First-principles data

r²SCAN predicts that Y4CoAg3 (P4/mmm) has a log moment slope with log volume of 0.90 and a hydrostatic bulk modulus of 72.3 GPa.
r²SCAN gives Sc2Co5SnB2 (P4/mbm, tetragonal) a log moment slope with log volume of 4.12 and a hydrostatic bulk modulus of 178 GPa.
r2SCAN+rVV10 gives CoAuTe4 (P2/m, monoclinic) a log moment slope with log volume of -0.82 and a hydrostatic bulk modulus of 37.5 GPa.
r²SCAN gives Ni4Rh4Cu (I4/mmm, tetragonal) a log moment slope with log volume of 1.66 and a hydrostatic bulk modulus of 217 GPa.
r²SCAN gives Pd (R-3m, rhombohedral) a log moment slope with log volume of 0.18 and a hydrostatic bulk modulus of 182 GPa. Experimentally, Pd (Fm-3m) has a bulk modulus of 176 GPa (cast).
r²SCAN predicts that NbCoNi4 (F-43m, cubic) has a log moment slope with log volume of 0.76 and a hydrostatic bulk modulus of 222 GPa.
r²SCAN predicts that Ni7Pt3 (Pmm2, orthorhombic) has a log moment slope with log volume of 0.80 and a hydrostatic bulk modulus of 223 GPa.
r²SCAN predicts that Zr3Mn2In3 (P-62m, hexagonal) has a log moment slope with log volume of 1.06 and a hydrostatic bulk modulus of 91.4 GPa.
r²SCAN gives Ba8Zn2In3 (P2/m) a log moment slope with log volume of 1.32 and a hydrostatic bulk modulus of 15.8 GPa.
r²SCAN gives ScZr3Zn8 (P3m1) a log moment slope with log volume of 0.48 and a hydrostatic bulk modulus of 106 GPa.
r²SCAN gives V5Mn6Al (Immm, orthorhombic) a log moment slope with log volume of 1.76 and a hydrostatic bulk modulus of 90.2 GPa.
r²SCAN gives FeHf8Te6 (Pmmn, orthorhombic) a log moment slope with log volume of 3.06 and a hydrostatic bulk modulus of 64.9 GPa.
r²SCAN gives VCrP4 (Cm, monoclinic) a log moment slope with log volume of 3.26 and a hydrostatic bulk modulus of 160 GPa.
r²SCAN predicts that Ti5In2Sn (I4/mmm, tetragonal) has a log moment slope with log volume of 3.42 and a hydrostatic bulk modulus of 105 GPa.
r²SCAN gives Y2CoNiC (P4/mmm, tetragonal) a log moment slope with log volume of 2.61 and a hydrostatic bulk modulus of 112 GPa.
r²SCAN gives LaY2Al (P4/mmm, tetragonal) a log moment slope with log volume of 1.32 and a hydrostatic bulk modulus of 42.3 GPa.
r²SCAN gives Ce4Rh4Si3 (C2/c, monoclinic) a log moment slope with log volume of 1.98 and a hydrostatic bulk modulus of 87.4 GPa.
r²SCAN gives LaFeSn2 (P-1) a log moment slope with log volume of 0.64 and a hydrostatic bulk modulus of 66.7 GPa.
r²SCAN predicts that Ta6FeIn (Pm-3, cubic) has a log moment slope with log volume of 1.70 and a hydrostatic bulk modulus of 185 GPa.
r²SCAN gives Ca3Ni8Pt (R-3m, rhombohedral) a log moment slope with log volume of 1.29 and a hydrostatic bulk modulus of 122 GPa.
r²SCAN predicts that Cu3Cr8GeS16 (R3m, rhombohedral) has a log moment slope with log volume of 0.50 and a hydrostatic bulk modulus of 94.9 GPa.
r2SCAN+U gives Sr2La3CuFe4O15 (R-3m) a log moment slope with log volume of 0.15 and a hydrostatic bulk modulus of 179 GPa.
r2SCAN+U predicts that NbVO4 (C2221, orthorhombic) has a log moment slope with log volume of 0.21 and a hydrostatic bulk modulus of 162 GPa.
r2SCAN+U predicts that CrRhAsO6 (P-31c, trigonal) has a log moment slope with log volume of 0.52 and a hydrostatic bulk modulus of 229 GPa.
r²SCAN predicts that Zr4CoC2 (Cmcm, orthorhombic) has a log moment slope with log volume of 6.99 and a hydrostatic bulk modulus of 160 GPa.
r²SCAN predicts that La4RhCu3 (Pmm2) has a log moment slope with log volume of 0.60 and a hydrostatic bulk modulus of 56.5 GPa.
r²SCAN predicts that Ba3InSi (C2/m, monoclinic) has a log moment slope with log volume of 0.40 and a hydrostatic bulk modulus of 15.3 GPa.
r²SCAN predicts that Ca5Au2Bi (I4/mcm, tetragonal) has a log moment slope with log volume of -1.14 and a hydrostatic bulk modulus of 36.0 GPa.
r²SCAN gives Ni a log moment slope with log volume of 0.66 and a hydrostatic bulk modulus of 220 GPa. Experiment gives it a bulk modulus of 180 GPa (fcc, approximate value).
r²SCAN gives Ta4MoFe (P4/mmm, tetragonal) a log moment slope with log volume of 2.39 and a hydrostatic bulk modulus of 217 GPa.
r2SCAN+U gives Sr8Mn3RuO16 (I4/mmm) a log moment slope with log volume of 0.40 and a hydrostatic bulk modulus of 133 GPa.
r²SCAN gives Fe3CoP4 (Pm, monoclinic) a log moment slope with log volume of 4.25 and a hydrostatic bulk modulus of 185 GPa.